crystal  symmetry  measured  theory  result
orthorhombic perovskite HoGaO3  -  -  r2SCAN meta-GGA  clamped-ion dielectric permittivity ε(∞) 4.18; ionic dielectric constant 14.2; refractive index n 2.04; optical birefringence 0.033; normal-incidence reflectivity from ε∞ 0.118; optical polarizability 6.66 Å³ per formula unit
CaMgGeO4  Pnma  -  HSE06 hybrid DFT  clamped-ion dielectric permittivity ε(∞) 2.87; refractive index n 1.69; optical birefringence 0.044; normal-incidence reflectivity from ε∞ 0.066; optical polarizability 8.21 Å³ per formula unit
BiAlTeCl4  I-4  -  HSE06 hybrid DFT  clamped-ion dielectric permittivity ε(∞) 3.87; refractive index n 1.97; optical birefringence 0.014; normal-incidence reflectivity from ε∞ 0.106; optical polarizability 24.9 Å³ per formula unit
NaLa(SO4)2  P-1  -  r2SCAN meta-GGA  clamped-ion dielectric permittivity ε(∞) 2.81; ionic dielectric constant 6.79; refractive index n 1.68; optical birefringence 0.075; normal-incidence reflectivity from ε∞ 0.064; optical polarizability 13.5 Å³ per formula unit
Rb2CoF6  Fm-3m  -  r2SCAN+U and HSE06  clamped-ion dielectric permittivity ε(∞) 2.19; ionic dielectric constant 2.47; refractive index n 1.48; optical birefringence 0.000; normal-incidence reflectivity from ε∞ 0.037; optical polarizability 10.1 Å³ per formula unit
hexagonal perovskite Ba5Nb4O15  -  -  r2SCAN meta-GGA  clamped-ion dielectric permittivity ε(∞) 4.64; ionic dielectric constant 68.7; refractive index n 2.15; optical birefringence 0.131; normal-incidence reflectivity from ε∞ 0.134; optical polarizability 45.2 Å³ per formula unit
Ba2Ca2Sb2O  I4/mmm  -  r2SCAN and r2SCAN+rVV10  clamped-ion dielectric permittivity ε(∞) 8.01; ionic dielectric constant 11.6; refractive index n 2.83; optical birefringence 0.296; normal-incidence reflectivity from ε∞ 0.228; optical polarizability 35.1 Å³ per formula unit
BaSb2B4O12  C2/c  -  r2SCAN meta-GGA  clamped-ion dielectric permittivity ε(∞) 3.06; ionic dielectric constant 6.01; refractive index n 1.75; optical birefringence 0.091; normal-incidence reflectivity from ε∞ 0.074; optical polarizability 21.8 Å³ per formula unit
Be2GeSiAs4  I-4  -  r2SCAN meta-GGA  clamped-ion dielectric permittivity ε(∞) 10.4; ionic dielectric constant 1.03; refractive index n 3.23; optical birefringence 0.001; normal-incidence reflectivity from ε∞ 0.277; optical polarizability 28.0 Å³ per formula unit
tetragonal yttrium pyrogermanate  -  refractive index 1.84  HSE06 hybrid DFT  clamped-ion dielectric permittivity ε(∞) 3.33; refractive index n 1.82; optical birefringence 0.012; normal-incidence reflectivity from ε∞ 0.085; optical polarizability 15.0 Å³ per formula unit